Sr2(VO)3(SeO3)5 in Pnma, orthorhombic; revPBE (remark: it relaxed far from the starting structure); unit cell volume (Z = 4): 1833 Å³
Ir8Pt in I4/mmm, tetragonal; GFN1-xTB (tight binding); volume of the unit cell (Z = 2): 281.3 Å³; volume per atom: 15.63 Å³
rhombohedral Sb in R-3m; GGA-PBEsol; unit cell volume (hexagonal axes): 177.3 Å³; number of atoms in the cell: 6
Sr2RhO4 in I4/mmm, tetragonal; CHGNet 0.3.0 (machine-learned potential); volume of the conventional unit cell (14 atoms): 198.5 Å³
Cr2MoSi in Ama2, orthorhombic; BEEF-vdW; conventional cell volume: 202.8 Å³; number of atoms in the cell: 16
cubic perovskite SrFeO3 in Pm-3m; r²SCAN+U; conventional cell volume (Z = 1): 57.05 Å³; volume per atom: 11.41 Å³
Cu5Te2F in P-3m1, trigonal; r²SCAN+rVV10; volume of the conventional unit cell (Z = 1): 142.6 Å³
I-Cu2WS4 in I-42m, tetragonal; vdW-DF3-opt1; unit cell volume: 286.1 Å³; number of atoms in the cell: 14; volume per atom: 20.43 Å³